DFT results

- tetragonal Cl4 K1 Tl1 (#88): PBEsol volume of the unit cell 722.9 Å³, number of formula units Z 4
- 2H-TaS2: HSE06+D3(BJ) unit cell volume (6 atoms) 107.9 Å³
- Tm3Pd8Sb4 (Fm-3m): r2SCAN unit cell volume (Z = 8) 2249 Å³, volume per atom 18.74 Å³
- tetragonal As2 Zn1 (#96): HSE06 unit cell volume (Z = 8) 568.5 Å³, volume per atom 23.69 Å³
- VWC2 (Pmm2): r2SCAN cell volume V (Z = 1) 39.54 Å³
- orthorhombic Mo4 Ta1 W1 (#65): HSE12s unit cell volume (Z = 2) 189.3 Å³
- RuCo5Cu (P-6m2): SevenNet-l3i5 (machine-learned potential) conventional cell volume 163.3 Å³, number of formula units Z 2
- monoclinic O1 S3 Si2 (#5): PBEsol unit cell volume (Z = 2) 241.7 Å³
- monoclinic Bi1 Lu1 Se8 Ta2 (#8): PBEsol conventional cell volume 658.9 Å³, number of atoms in the cell 24
- tetragonal Fe2 Zn1 (#139): r2SCAN volume of the unit cell (6 atoms) 74.16 Å³, volume per atom 12.36 Å³
- tetragonal Al3 Cu2 Ni1 (#99): PBEsol unit-cell volume 75.87 Å³, number of atoms in the cell 6, volume per atom 12.64 Å³
- hexagonal S8 Ti1 W3 (#187): rev-vdW-DF2 conventional cell volume 218.0 Å³, number of atoms in the cell 12
- Na2Sn(C2O4)2 (C2/c): r2SCAN unit cell volume (Z = 4) 753.0 Å³, volume per atom 12.55 Å³
- Ca3InSn3 (Imm2): r²SCAN+rVV10 unit cell volume (14 atoms) 419.3 Å³
- orthorhombic Ge2 Si1 Sn1 (#31): PET-OMat-S (machine-learned potential) volume of the conventional unit cell 205.8 Å³, number of formula units Z 2, volume per atom 25.73 Å³
- orthorhombic Au1 Co1 V1 Y1 (#38): PBEsol volume of the conventional unit cell 146.1 Å³, number of formula units Z 2, volume per atom 18.26 Å³
- orthorhombic Ge1 O4 Ti1 (#47): HSE06 cell volume V (12 atoms) 118.0 Å³
- Ga3AlN3P (Pm): PET-MAD-S 1.6 (machine-learned potential) volume of the unit cell (Z = 1) 104.1 Å³, volume per atom 13.01 Å³
- orthorhombic Br2 F2 K1 Rb1 (#63): SevenNet-0 (machine-learned potential) unit-cell volume 653.2 Å³, number of formula units Z 4
- tetragonal Au5 Ca4 In1 (#123): PET-MAD-S 1.6 (machine-learned potential) unit cell volume 229.3 Å³, number of atoms in the cell 10, volume per atom 22.93 Å³
- C6H4ClAs3 (P-1): rVV10 conventional cell volume (28 atoms) 416.4 Å³
- γ-VH2 (Fm-3m): PBE cell volume V 74.66 Å³, number of atoms in the cell 12
- tetragonal Ba2 Ga1 In4 Zn3 (#115): r2SCAN volume of the unit cell (10 atoms) 256.3 Å³
- orthorhombic Al1 Co2 Sb1 (#31): MACE-MPA-0 (machine-learned potential) unit cell volume 113.8 Å³, number of formula units Z 2, volume per atom 14.23 Å³